First-principles data

Compound  Theory  Result
hexagonal MoTe2(0001) on Pb3O4(110)  r2SCAN+rVV10 with HSE06 band edges  valence band step from Pb3O4 to MoTe2 0.617 eV; conduction band step from Pb3O4 to MoTe2 0.0833 eV
NaCl(100) on K2PtCl4(111)  r2SCAN+rVV10 with HSE06 band edges  valence band step from K2PtCl4 to NaCl -1.46 eV; conduction band step from K2PtCl4 to NaCl 2.16 eV